DFT results

HfZrTi2Ni4Ge4 (Pm), +1.12% shear strain between [010] and [001] / N12-SX / calculated minimum direct energy gap 0.790 eV
BaTiO3 (C2221) / GW (G₀W₀@PBEsol) / calculated minimum direct energy gap 3.708 eV [experiment: BaTiO3 (tetragonal, P4mm): smallest direct gap = 3.05 eV (single crystal, 298 K, from k^2 extrapolation, optical absorption edge)]
HfZrO4 (Cmmm), +1.5% biaxial strain in the (100) plane, other dimensions held / r2SCAN / calculated minimum direct energy gap 4.063 eV
Na2CuAs (Cmcm), +2% uniaxial strain along [001] / TASK / calculated minimum direct energy gap 1.475 eV
Mg4SSe3 (Pm-3m) / LDA / calculated minimum direct energy gap 1.771 eV
BeCu2I4 (I-42m) / HSE06 / calculated minimum direct energy gap 3.644 eV / isotropic shear modulus μ (Hill approximation) 12.45 GPa / polycrystalline Young's modulus (Hill) 31.41 GPa / elastic tensor component C11 32.03 GPa / elastic tensor component C12 12.92 GPa / elastic tensor component C13 18.69 GPa
HfSnO4 (Cmmm) / DD-RSH-CAM / calculated minimum direct energy gap 5.334 eV
MgAu2F12 (P-4m2) / HSE06@PBE / calculated minimum direct energy gap 3.585 eV
Zn3InGaSe6 (R3) / HSE06 / calculated minimum direct energy gap 2.037 eV / directionally averaged hole effective mass (harmonic mean) 0.429 m_e
LuMoO4Br (P-1) / DD-RSH-CAM+SOC / calculated minimum direct energy gap 4.523 eV
Ca2SiO4 (P21/m) / LDA (remark: doubtful) / calculated minimum direct energy gap 4.359 eV
SrPtO3 (P6322) / TASK / calculated minimum direct energy gap 2.941 eV